DFT results

Compound; Space group; Case; Functional; Remark; Result
Hf4Co7Ge6; Im-3m, #229; substitutional vanadium impurity at the cobalt site (6-fold site), 1 out of 14; HSEsol; -; density of states within about 0.4 eV of the Fermi energy 0.287 states/eV per atom
Hf5ZrSe8; P1; -0.5% uniaxial strain along [001]; r2SCAN; -; "density of states within about 0.4 eV of the Fermi energy 0.440 states/eV per atom; E(ε) − E(0) 0.163 meV atom⁻¹; uniaxial tensile stress (negative in compression) -0.526 GPa"
lanthanum copper oxide; Cmce, #64; substitutional nitrogen impurity at the oxygen site (N_O) (6-fold site), 1 out of 16; r2SCAN; -; density of states within about 0.4 eV of the Fermi energy 0.169 states/eV per atom
Zr3FeAl3Si2; P-62m; Hf substituting for Zr, 16.7% Hf; optB88-vdW; -; density of states within about 0.4 eV of the Fermi energy 0.622 states/eV per atom
Ta6VFe; I4/mmm, #139; neutral tantalum antisite on the iron site (Ta_Fe), 32-atom supercell; r²SCAN+rVV10; -; density of states within about 0.4 eV of the Fermi energy 1.069 states/eV per atom
SrAuP; Pmmm, #47; -; HSE06; -; density of states within about 0.4 eV of the Fermi energy 0.172 states/eV per atom
CrRe3Fe2Al2; Fmmm, #69; -; optB88-vdW; -; density of states within about 0.4 eV of the Fermi energy 0.930 states/eV per atom
Zr2PdSi2; P4/mbm; -; LDA; -; density of states within about 0.4 eV of the Fermi energy 0.428 states/eV per atom
Ag3Cu; P-6m2, #187; -; HSE06; doubtful; density of states within about 0.4 eV of the Fermi energy 0.269 states/eV per atom
FeCoNi3Pt3; C2/m, #12; -; r²SCAN+rVV10; -; "density of states within about 0.4 eV of the Fermi energy 0.736 states/eV per atom; spin polarization near the Fermi level -64.08 %; maximum site-projected spin moment 3.408 μB"
ZrNb2N3; R32, #155; -; PBEsol; -; density of states within about 0.4 eV of the Fermi energy 0.332 states/eV per atom
NiAu7; Fm-3m, #225; -; LDA; doubtful: the average over energy may be far from the value at the Fermi level itself, and can even change the other way; density of states within about 0.4 eV of the Fermi energy 0.514 states/eV per atom